Simulation summary

Within r2SCAN+U, SrCo2(PO4)2 [P-1] (T = 600 K) is found to have a single-grain lattice thermal conductivity κl (a axis, 100 nm grain) of 1.3 W/(m K), a lattice thermal conductivity κL of an individual 100 nm crystallite along the b axis of 1.1 W/(m K) and a grain-interior phonon thermal conductivity parallel to c at 100 nm grain size of 1.2 W/(m K).